Calculated properties

With r²SCAN, we obtain for the (001) surface of Sr$_5$Al$_6$O$_{14}$ (Cmc2$_1$, #36) (remark: may be polar) a surface energy σ of 1.25 J/m^2.

Calculations on the (110) surface of tetragonal GeP (I4mm) (5.0 Å film) with HSE (remark: doubtful: it includes the strain energy of another functional's geometry) yield a surface energy σ of 0.47 J/m^2.

Calculations on the (201) surface of brannerite-type ZnV$_2$O$_6$ (terminated by O over O) with r²SCAN yield a surface energy σ of 0.51 J/m^2.

Calculations on the (01$\bar{1}$2) surface of Ba$_3$MgRe$_2$O$_9$ (P$\bar{3}$m1, #164) with r²SCAN (remark: may be polar) yield a surface energy σ of 1.11 J/m^2.

With LDA, we obtain for the (010) surface of RbBeCl$_3$ (Cmc2$_1$, #36) (20.6 Å thin film) (remark: doubtful: it includes the strain energy of another functional's geometry) a surface energy σ of 0.22 J/m^2.

With HSE, we obtain for the (001) surface of Sn3Se4 (C2/m) (6.2 Å film) (remark: doubtful: it includes the strain energy of another functional's geometry) a surface energy σ of 0.34 J/m^2.

With r2SCAN+rVV10, we obtain for the (22$\bar{3}$) surface of ZnSiAsP (Cc, #9) a surface energy σ of 1.06 J/m^2.

Calculations on the (100) surface of Zr$_4$PdSi (P4/mcc, #124) with r²SCAN yield a surface energy σ of 1.85 J/m^2.

With r2SCAN+D3(BJ), we obtain for the (001) surface of MoAl$_2$ (Cmcm, #63) (5.5 Å thin film) a surface energy σ of 2.73 J/m^2.

Calculations on the (102) surface of BaMgBi$_2$ (I4/mmm, #139) with r2SCAN+rVV10 yield a surface energy σ of 0.65 J/m^2.

Calculations on the (311) surface of Ba$_2$InSbO$_6$ (Fm$\bar{3}$m, #225) with r²SCAN (remark: may be polar) yield a surface energy σ of 1.35 J/m^2.

Calculations on the (10-12) surface of Mg2Al2Si6C7O3 (P-3m1) with r2SCAN+rVV10 yield a surface energy σ of 3.21 J/m^2.

With r²SCAN, we obtain for the (211) surface of cubic BP (remark: may be polar) a surface energy σ of 2.45 J/m^2.

Calculations on the (001) surface of Ag$_{45}$Bi$_{30}$As$_2$ (P$\bar{1}$, #2) with r2SCAN+rVV10 yield a surface energy σ of 0.38 J/m^2.

With r2SCAN+U, we obtain for the (101) surface of beta-BaVSi$_2$O$_7$ (terminated by O over O and V) a surface energy σ of 0.90 J/m^2.

Calculations on the (010) surface of Hf$_2$NiGe$_2$ (C2/m, #12) (3.9 Å thin film) with SG4 (remark: doubtful: it includes the strain energy of another functional's geometry) yield a surface energy σ of 2.16 J/m^2.

Calculations on the (112) surface of Ta$_2$VB$_4$ (Immm, #71) with r²SCAN yield a surface energy σ of 2.87 J/m^2.

Calculations on the (110) surface of Zn$_4$P$_6$N$_{12}$S (I$\bar{4}$3m, #217) with r²SCAN (remark: may be polar) yield a surface energy σ of 2.20 J/m^2.

Calculations on the (100) surface of ordered ZnSe$_{0.5}$S$_{0.5}$ (P$\bar{4}$m2, #115) with r²SCAN yield a surface energy σ of 0.47 J/m^2.

Calculations on the (102) surface of BiIn2Se4I (Pnma) with r2SCAN+rVV10 (remark: perhaps lowered by a distortion) yield a surface energy σ of 0.29 J/m^2.

With r²SCAN, we obtain for the (10$\bar{1}$4) surface of CrN$_2$ (P6$_3$/mmc, #194) (ISPIN = 1) a surface energy σ of 2.81 J/m^2.

Calculations on the (010) surface of ordered Cd$_{0.5}$Zn$_{0.5}$O (Pna2$_1$, #33) (3.4 Å thin film) with r2SCAN+D3(BJ)-ATM yield a surface energy σ of 0.99 J/m^2.

Calculations on the (010) surface of CaNiSi$_2$O$_6$ clinopyroxene (terminated by half a plane of O over Ca) with r2SCAN+U yield a surface energy σ of 1.08 J/m^2.

With r²SCAN, we obtain for ErRh2Si2(105) surface (I4/mmm) a surface energy σ of 1.84 J/m^2.

With r2SCAN+SOC, we obtain for the (100) surface of CaPt$_2$AlSi (P4/nmm, #129) (12.4 Å thin film) (remark: doubtful: it includes the strain energy of another functional's geometry) a surface energy σ of 1.18 J/m^2.

Calculations on the (001) surface of Tc$_2$Fe$_3$Al$_3$ (Immm, #71) with r²SCAN yield a surface energy σ of 1.81 J/m^2.

With r²SCAN, we obtain for the (100) surface of ScCoC2 (P4/nmm) (ending in ScCoC2 over ScCoC2) a surface energy σ of 2.38 J/m^2.

With r2SCAN+rVV10, we obtain for the (001) surface of EuHfF7 (P21/m) a surface energy σ of 0.41 J/m^2.

With SevenNet-l3i5 (machine-learned potential), we obtain for the (11$\bar{2}$0) surface of NbPtGe (P$\bar{6}$m2, #187) (10.8 Å thin film) a surface energy σ of 1.05 J/m^2.

With r2SCAN+rVV10, we obtain for the (100) surface of BaAg$_2$SnS$_4$ (I222, #23) a surface energy σ of 0.44 J/m^2.

Calculations on the (001) surface of TiTa (P4/nmm) (12.9 Å film) with r2SCAN+rVV10 (remark: doubtful: it includes the strain energy of another functional's geometry) yield a surface energy σ of 1.81 J/m^2.

With r2SCAN+rVV10, we obtain for the (10$\bar{1}$3) surface of HoMg$_2$S$_3$ (P$\bar{3}$m1, #164) a surface energy σ of 0.85 J/m^2.